When a magnesium dopant on a silicon site neighboring a magnesium dopant on a silicon site (Mg(Si)–Mg(Si)) in 4H-SiC (space group P6₃mc) is calculated with HSE06 (remark: Mg_Si–Mg_Si can rearrange into a lower defect), the binding energy E_b for (Mg(Si)-Mg(Si))⁺ formed from Mg(Si)⁰ + Mg(Si)⁺ (> 0 is attractive) is 0.08 eV, the binding energy E_b for (Mg(Si)-Mg(Si))⁰ formed from Mg(Si)⁰ + Mg(Si)⁰ (> 0 is attractive) is 0.14 eV, the binding energy E_b for (Mg(Si)-Mg(Si))⁻ formed from Mg(Si)⁻ + Mg(Si)⁰ (> 0 is attractive) is 0.17 eV, the binding energy E_b for (Mg(Si)-Mg(Si))²⁻ formed from Mg(Si)⁻ + Mg(Si)⁻ (> 0 is attractive) is -0.20 eV and the binding energy E_b for (Mg(Si)-Mg(Si))³⁻ formed from Mg(Si)²⁻ + Mg(Si)⁻ (> 0 is attractive) is -0.48 eV.
When Y4CoBi (space group P21/c) is calculated with r2SCAN, the mean net atomic charge of Y from Bader analysis is 1.21 e, the mean net atomic charge of Co from Bader analysis is -2.78 e and the mean net atomic charge of Bi from Bader analysis is -2.07 e.
We ran r2SCAN on tetragonal PdMoV (space group P4/nmm) and found that its minimum V–Pd interatomic distance is 2.58 Å and its minimum V–Mo interatomic distance is 2.68 Å.
We ran r2SCAN on orthorhombic BeRb₂F₄ (space group Pnma) and found that its largest electro-optic tensor element r_ij is 0.00 pm/V, its (n³r)_max is 0.00 pm/V and its maximum n³r/ε with ε along the applied field is 0.00 pm/V.
We ran r2SCAN on monoclinic Ca₇Sr₂Ba₃ (space group P2/m) and found that its formation enthalpy is 0.08 eV/atom.
We ran r2SCAN on orthorhombic Ca₂BiO₆As (space group Cmc2₁) and found that its compression modulus is 71 GPa.
We ran AM05 on CaMg6La (space group P-6m2) and found that its density of states within about 0.2 eV of the Fermi energy is 0.875 states/eV per atom.
When monoclinic HfSc₂MgN₄ (space group P2/m) is calculated with r2SCAN, the conduction-band effective mass along b is 0.17 m₀, the effective electron mass m*_e (∥ [101]) is 0.18 m₀ and the effective electron mass m*_e (∥ [101̄]) is 2.8 m₀.
When NaPuO2 (space group C2/c) is calculated with r²SCAN+U, the E_above_hull is 0.0 meV/atom and the density is 8.23 g/cm³.
When TiNb6Mn2 (space group C2/m) is calculated with r2SCAN, the compression modulus is 127 GPa.
When tetragonal MoSnMnO₆ (space group P4₂nm) is calculated with r²SCAN+U, the electric field gradient V_zz at Mn is 5.79 ×10²¹ V/m², the quadrupole asymmetry parameter for manganese is 0.06, the magnitude of e²qQ/h at the Mn site is 46.2 MHz, the highest nuclear quadrupole resonance frequency of manganese is 13.8 MHz, the electric field gradient V_zz at Sn is -8.92 ×10²¹ V/m² and the quadrupole asymmetry parameter for tin is 0.93.
When the (011) face of YbBCO (Cu₃YbBa₂O₇) (terminated by O over O and YbCu) is calculated with r2SCAN, the E_vac − E_F is 5.51 eV.